Task: estimate the r²SCAN+U result for Mn(NO₃)₂ (manganese dinitrate) in #205.
Answer: net magnetic moment 0.00 μB per formula unit

Task: estimate the r²SCAN result for the Pd-Ag-Bi compound Pd₃AgBi in #11.
Answer: net magnetic moment 0.00 μB per formula unit

Task: estimate the vdW-DF2 result for V₄Se₃S₅ in #8 (remark: another spin order may be lower).
Answer: net magnetic moment 3.35 μB per formula unit

Q: What does r²SCAN give for the Ba-Rh-In compound BaRhIn₆ in #123?
A: The net magnetic moment is 0.00 μB per formula unit.